First-principles data

compound & symmetry & functional & remark & result \\
\hline
Bi$_{2}$AlIn & P$\bar{4}$m2 & r2SCAN+rVV10 & - & net moment per formula unit 0.00 μB \\
CrWNb$_{2}$N$_{4}$ & Amm2 & PBEsol & another spin order may be lower & total magnetic moment 1.34 μB per formula unit \\
Ni$_{6}$Co$_{6}$BaB$_{6}$ & R$\bar{3}$m & r2SCAN & - & magnetic moment 3.86 μB/formula unit \\
Ir$_{2}$Ti & Cmmm & r2SCAN & - & M$_{tot}$ per f.u. 0.00 μB \\
CuAg$_{2}$PS$_{4}$ & I$\bar{4}$ & HSE06 & - & net moment per formula unit 0.00 μB \\
SmScS3 & Pnma & r2SCAN & 4f moments left out & magnetic moment per formula unit 0.00 μB \\
CaP2O6N2H6 & P21/c & r2SCAN+rVV10 & - & total spin moment 0.00 μB per formula unit \\
SiC & P-6m2 & r2SCAN+rVV10 & - & net magnetic moment 0.00 μB/formula unit \\
WBe8Ge4Si3P16 & I-4 & r2SCAN & the magnetic order is undecided & net magnetic moment 1.99 μB per formula unit \\
Pb$_{3}$TlRb$_{2}$F$_{9}$ & P31m & r2SCAN & - & net magnetic moment 0.00 μB/formula unit \\
Al$_{2}$CoRe & Fm$\bar{3}$m & r2SCAN & - & magnetic moment 0.74 μB/formula unit \\
Pt$_{2}$Rh$_{9}$Co & P4/mmm & r2SCAN & - & total magnetic moment 4.06 μB per formula unit \\
Pd$_{6}$NaO$_{8}$ & Pm$\bar{3}$ & r2SCAN & - & M$_{tot}$ per f.u. 0.00 μB \\
Al$_{4}$Cu$_{3}$Co$_{5}$Mn$_{4}$ & P$\bar{4}$3m & r2SCAN & another spin order may be lower & net magnetic moment 20.57 μB per formula unit \\
AuSrSb & P6$_{3}$/mmc & r2SCAN+rVV10 & - & net moment per formula unit 0.00 μB \\
InZnCo$_{2}$Ir$_{2}$Hf$_{2}$ & P$\bar{4}$m2 & r2SCAN & other calculations of this phase find no net moment & total magnetization 1.31 μB per formula unit \\
Zn$_{3}$Mg$_{11}$Sm$_{2}$ & P4/mmm & r2SCAN & 4f moments left out & total spin moment per formula unit 0.00 μB \\
Sc$_{2}$C$_{3}$N$_{6}$ & R$\bar{3}$c & HSE06 & - & magnetic moment per formula unit 0.00 μB \\
AlBaF$_{5}$ & Pnma & r2SCAN & - & magnetic moment 0.00 μB per formula unit \\
CuNb$_{2}$Si$_{2}$ & Immm & r2SCAN & - & total magnetic moment 0.00 μB/formula unit \\
filled skutterudite Ru$_{4}$PrP$_{12}$ & - & PBEsol & 4f moments left out & magnetic moment 0.00 μB/formula unit \\
NbTa$_{2}$N$_{3}$ & P$\bar{6}$m2 & r2SCAN & - & total magnetization 0.00 μB per formula unit \\
UNTe & P4/nmm & HSE06+D3(BJ) & - & total magnetic moment per formula unit 1.00 μB \\
Pb$_{2}$CdB$_{2}$O$_{6}$ & R$\bar{3}$ & vdW-DF3-opt2 & - & magnetic moment 0.00 μB/formula unit \\
Ti$_{2}$CuO$_{5}$ & C2/c & r2SCAN+U & - & net moment per formula unit 0.00 μB \\
Ti$_{2}$CrO$_{5}$ & Cmcm & PBE & - & M$_{tot}$ per f.u. 4.0 μB \\
GaCr$_{9}$GeSi & Pmm2 & PBE & - & net magnetic moment 0.00 μB/formula unit \\
Ta$_{2}$MgBa$_{3}$O$_{9}$ & P6$_{3}$/mmc & HSE06 & - & M$_{tot}$ per f.u. 0.00 μB \\
InAgNa$_{2}$F$_{7}$ & Imma & r2SCAN & - & total spin moment 0.00 μB per formula unit \\
Cu$_{6}$Ni$_{4}$Rh$_{3}$Co & Pm & PBEsol & another spin order may be lower & net moment 5.58 μB/formula unit \\
Mg4Co7P6 & Im-3m & r2SCAN & - & net magnetic moment 0.00 μB/formula unit \\
NbTi$_{8}$Si$_{15}$O$_{47}$N & P1 & r2SCAN & - & total magnetization 0.00 μB per formula unit \\